Calculated properties

compound & symmetry & method & result \\
\hline
TaMnSb & P4/nmm & r2SCAN meta-GGA & conventional cell volume 117.0 Å³; number of formula units Z 2; volume per atom 19.50 Å³ \\
monoclinic Rb2SiGeH6 & Pm & r2SCAN meta-GGA & volume of the unit cell 186.3 Å³; number of formula units Z 1; volume per atom 18.63 Å³ \\